Calculated properties

Au2RuO3 (P6/mmm) by r²SCAN => total magnetic moment per formula unit 0.00 μB
cubic La3Te4 (I-43d, #220) by r²SCAN => net moment 0.00 μB/formula unit
triclinic Zr13Zn2 (P-1, #2) by r²SCAN => magnetic moment 0.00 μB/formula unit
rhombohedral CaGeTe2 (R-3m, #166) by r²SCAN+rVV10 => total spin moment 0.00 μB/formula unit